With r²SCAN+rVV10 with HSE06 band edges, we obtain for the point defect V<sub>Se</sub> in AgIn<sub>5</sub>Se<sub>8</sub> [P-42m] (site 4n at 0.28 0.28 0.88, in the growth that favours it most) a formation energy (E<sub>F</sub> = E<sub>g</sub>/2) of 1.16 eV.
Calculations on Mo<sub>2</sub>WSe<sub>6</sub> [Cm] with HSE06+D3 yield a lattice parameter along the a axis of 5.657 angstrom, a b-axis length of 9.797 angstrom, a cell parameter along the c axis of 6.823 angstrom, a mass density of 7.764 g cm⁻³, an average distance from each atom to its closest neighbor of 2.508 angstrom and an interaxial angle β in the conventional cell of 106.0 °.
With HSE06, we obtain for Zr<sub>2</sub>GaC [R3m] a formation energy from the elements of -0.85 eV/atom.
Calculations on BaGdAgS<sub>3</sub> [Cmcm] with r²SCAN+rVV10 yield an electron effective mass along the a axis of 0.53 mₑ, a m<sub>e</sub>* along b of 1.0 mₑ and an effective electron mass in the c direction of 1.2 mₑ.